Computed values

Task: estimate the r²SCAN+D3(BJ) result for monoclinic TiSn3TeS7 (Pm).
Answer: ⟨d⟩ from the Ti site to its 6 NNs 2.469 angstrom